Simulation summary

At the spline MEAM (force field) level, cubic tantalum (Im-3m) shows a volume of the conventional unit cell of 36.71 Å³, a number of atoms in the cell of 2 and a volume per atom of 18.35 Å³.
According to r2SCAN+rVV10, triclinic C10H4Cl5NO2S (P-1) has a conventional cell volume (Z = 2) of 679.0 Å³.
At the MACE-MPA-0 (machine-learned potential) level, tetragonal thorium diarsenide shows a cell volume V of 145.0 Å³ and a number of formula units Z of 2.
According to r2SCAN, Pb5Si4C3 (Pm) has a unit cell volume (Z = 1) of 277.6 Å³.
At the PBEsol level, Pd5Cu (P4/mmm) shows a cell volume of 84.22 Å³ and a number of formula units Z of 1.
At the PBEsol level, cubic cesium chloride (F-43m) shows a unit cell volume (8 atoms) of 446.9 Å³.
According to OFR2, Sr2Pd4ZnPb3 (P-4m2) has a conventional cell volume (Z = 1) of 233.3 Å³ and a volume per atom of 23.33 Å³.
At the r2SCAN+D3(BJ) level, CH4N2O (Pnma) shows a volume of the unit cell (Z = 4) of 253.0 Å³.
According to r2SCAN, orthorhombic ZnRu2O5 (Pmn2_1) has a unit cell volume of 861.6 Å³ and a number of atoms in the cell of 80.
At the PBE level, trigonal YbMg2Bi2 (P-3m1) shows a volume of the unit cell of 150.7 Å³ and a number of formula units Z of 1.
According to r2SCAN+rVV10, tetragonal Ni7GaP2 (I4/mmm) has a unit cell volume (20 atoms) of 226.1 Å³ and a volume per atom of 11.30 Å³.
At the HSE06 level, MgHg4STe4 (I-4m2) shows a unit cell volume of 660.3 Å³ and a number of formula units Z of 2.
According to HSE06, Fe9Co2Mn (P4/mmm) has a unit-cell volume of 150.5 Å³, a number of formula units Z of 1 and a volume per atom of 12.55 Å³.
At the r2SCAN level, tetragonal MnNiPd2 (P4/mmm) shows a unit cell volume (Z = 1) of 54.88 Å³.
At the r2SCAN+U level, Cs3FeI3Br2F (Pc) shows a cell volume V (20 atoms) of 819.4 Å³.
According to r2SCAN, orthorhombic Fr2CuAgTiTe4 (C222) has a unit cell volume of 643.9 Å³ and a number of formula units Z of 2.